DFT results

Ba₂MnReO₆ [#225] was studied in DFT-r2SCAN, where its average manganese spin moment with its induced spin polarisation included equals 3.99 Bohr magnetons.

Within DFT-r2SCAN, tantalum diselenide (TaSe₂) [#42] is found to have an average tantalum spin moment with its induced spin polarisation included of 1.24 Bohr magnetons.

Within DFT-r2SCAN, Rb3Na2HgF9 [P-3m1] is found to have an average mercury spin moment with its induced spin polarisation included of 1.99 Bohr magnetons.

Within r2SCAN+U, BaEuI₂F₂ [#99] is found to have an average europium spin moment with its induced spin polarisation included of 6.98 Bohr magnetons.

Within r2SCAN+U, BiMoO₄ [#30] is found to have an average molybdenum spin moment with its induced spin polarisation included of 1 Bohr magnetons.

MoCrCo₂ [#225] was studied in DFT-r2SCAN, where its average chromium spin moment with its induced spin polarisation included equals 2.96 Bohr magnetons and its average cobalt spin moment with its induced spin polarisation included equals 1.49 Bohr magnetons.

Within DFT-r2SCAN, TlMnSbTe₃ [#11] is found to have an average manganese spin moment with its induced spin polarisation included of 4.82 Bohr magnetons.

Within DFT-r2SCAN, ZrCo₃B [#221] is found to have an average cobalt spin moment with its induced spin polarisation included of 0.51 Bohr magnetons.

yttrium chromate(V) (YCrO₄) [#14] was studied in r2SCAN+U, where its average chromium spin moment with its induced spin polarisation included equals 1 Bohr magnetons.

Within DFT-r2SCAN, ScHfFe₂ [#123] (remark: With all its spins parallel, the crystal lies 10 meV per spin above this order in r2SCAN, which is far less than in the model. So its spins don't follow the model, and none of these values can be relied on) is found to have an average iron spin moment with its induced spin polarisation included of 1.2 Bohr magnetons.

LaScSb [P4/nmm] was studied in DFT-r2SCAN, where its average scandium spin moment with its induced spin polarisation included equals 0.97 Bohr magnetons.

Within DFT-r2SCAN, FeRhS₄ [#14] is found to have an average iron spin moment with its induced spin polarisation included of 0.84 Bohr magnetons.

Within r2SCAN+U+rVV10, Tl₂VBr₅Cl [#107] is found to have an average vanadium spin moment with its induced spin polarisation included of 1 Bohr magnetons.

Within r2SCAN+U, EuGd₂O₄ [#227] is found to have an average europium spin moment with its induced spin polarisation included of 6.98 Bohr magnetons and an average gadolinium spin moment with its induced spin polarisation included of 6.99 Bohr magnetons.

Within r2SCAN+U+rVV10, LiTl2MnCl5 [Cmc21] is found to have an average manganese spin moment with its induced spin polarisation included of 5 Bohr magnetons.

Within DFT-r2SCAN, La₂FeC₄ [#72] (remark: With all its spins parallel, the crystal lies 82 meV per spin above this order in r2SCAN, which is far less than in the model. So its spins don't follow the model, and none of these values can be relied on) is found to have an average iron spin moment with its induced spin polarisation included of 1.51 Bohr magnetons.